Computed values

When MgCu5O6 (Cm, no. 8) is calculated with DFT (PBE), the conventional cell volume is 282.6 Å³ and the number of formula units Z is 2. When Cd6SSeTe4 (Cm, no. 8) is calculated with DFT (PBEsol), the conventional cell volume is 764.6 Å³ and the number of formula units Z is 2. When CoPtNi6 (P-6m2) is calculated with DFT (LDA), the conventional cell volume is 86.28 Å³ and the number of formula units Z is 1. When InTaF6 (R-3) is calculated with hybrid DFT (HSE06), the conventional cell volume (hexagonal axes) is 632.4 Å³, the number of formula units Z is 3 and the volume per atom is 26.35 Å³. When In2GaAlN4 (Pm, no. 6) is calculated with DFT (PBEsol), the conventional cell volume (8 atoms) is 105.1 Å³. We ran DFT (LDA) on HfZrTiS6 (P312) and found that its conventional cell volume is 178.0 Å³ and its number of formula units Z is 1. When ZnSn3Te4 (Pm-3m, no. 221) is calculated with DFT (PBE), the conventional cell volume (Z = 1) is 246.3 Å³ and the volume per atom is 30.78 Å³. When Lu2Cu2In (P4/mbm, no. 127) is calculated with DFT (PBEsol), the conventional cell volume is 192.2 Å³ and the number of formula units Z is 2. We ran DFT (LDA) on BN (Fmm2) and found that its conventional cell volume (8 atoms) is 70.69 Å³. We ran DFT (r2SCAN) on Lu2Ag2Sn (P4/mbm, no. 127) and found that its conventional cell volume (10 atoms) is 224.2 Å³ and its volume per atom is 22.42 Å³. We ran r²SCAN+U on PaZrMoO6 (P-31c, no. 163) and found that its conventional cell volume is 237.8 Å³ and its number of atoms in the cell is 18. We ran PET-OMat-S (machine-learned potential) on Ta2V2CN3 (P3m1, no. 156) and found that its conventional cell volume (8 atoms) is 98.71 Å³ and its volume per atom is 12.34 Å³. We ran DFT (PBEsol) on FeBSi (C2/m) and found that its conventional cell volume is 119.0 Å³ and its number of atoms in the cell is 12. We ran r²SCAN+rVV10 on NaAuC2 (P4/mmm, no. 123) and found that its conventional cell volume (Z = 1) is 70.12 Å³. We ran vdW-DF2 on V4Cr4Mo (Cm) and found that its conventional cell volume (Z = 2) is 241.7 Å³. When FeCrO3 (C2/m, no. 12) is calculated with r²SCAN+U, the conventional cell volume (20 atoms) is 216.0 Å³ and the volume per atom is 10.80 Å³. We ran hybrid DFT (HSE06) on Ga5N4Sb (Cm, no. 8) and found that its conventional cell volume is 277.4 Å³, its number of atoms in the cell is 20 and its volume per atom is 13.87 Å³. We ran DFT (r2SCAN) on TiIr4Ga3 (Im-3m, no. 229) and found that its conventional cell volume is 225.4 Å³ and its number of formula units Z is 2. When Ba2Os2Cu4As3P2 (I4/mmm) is calculated with DFT (r2SCAN), the conventional cell volume is 502.1 Å³ and the number of atoms in the cell is 26. We ran HSEsol on CsSn3SiB7N7F11 (P1, no. 1) and found that its conventional cell volume is 908.4 Å³, its number of formula units Z is 2 and its volume per atom is 15.14 Å³. When Sr3LaP3 (Pm-3m) is calculated with DFT (r2SCAN), the conventional cell volume is 228.5 Å³, the number of atoms in the cell is 7 and the volume per atom is 32.64 Å³. When Ba3Hg2P4 (C2/m, no. 12) is calculated with DFT (PBEsol), the conventional cell volume (18 atoms) is 481.5 Å³. When YInCO (P63mc, no. 186) is calculated with DFT (LDA), the conventional cell volume is 119.9 Å³ and the number of formula units Z is 2. We ran vdW-DF-C09 on Zr3AuN (Pm-3m, no. 221) and found that its conventional cell volume is 86.20 Å³, its number of atoms in the cell is 5 and its volume per atom is 17.24 Å³. We ran SevenNet-l3i5 (machine-learned potential) on CaZn3O4 (C2/m, no. 12) and found that its conventional cell volume (16 atoms) is 180.4 Å³. We ran PET-OMAD-S (machine-learned potential) on SrPtWO6 (P312) and found that its conventional cell volume (Z = 1) is 126.0 Å³ and its volume per atom is 14.00 Å³. When MgNi2Ga (P4/mmm) is calculated with MACE-MPA-0 (machine-learned potential), the conventional cell volume is 52.94 Å³, the number of formula units Z is 1 and the volume per atom is 13.24 Å³. We ran DFT (PBEsol) on BaGa2B2S7 (R32, no. 155) and found that its conventional cell volume (hexagonal axes, Z = 3) is 991.8 Å³ and its volume per atom is 27.55 Å³. We ran vdW-DF-C09 on Ge2Sc2STe4 (R3m, no. 160) and found that its conventional cell volume (hexagonal axes, 27 atoms) is 732.5 Å³ and its volume per atom is 27.13 Å³. When BeB2O4 (R-3, no. 148) is calculated with DFT (r2SCAN), the conventional cell volume (hexagonal axes, Z = 18) is 893.3 Å³. We ran DFT (LDA) on ordered ZnS0.75Se0.25 (Pm, no. 6) and found that its conventional cell volume (8 atoms) is 154.5 Å³ and its volume per atom is 19.31 Å³. When NbAu7 (Fm-3m, no. 225) is calculated with DFT (r2SCAN), the conventional cell volume is 565.1 Å³, the number of formula units Z is 4 and the volume per atom is 17.66 Å³.